ZnTe co-doped with 10^17.5 cm⁻³ P and 10^17.5 cm⁻³ S and grown at 700 °C with an anion share of 0.2 by VASP (PBEsol) → log10 of the holes per cm³ 17.65, acceptor level 0.0447 eV, supersaturation -0.542 eV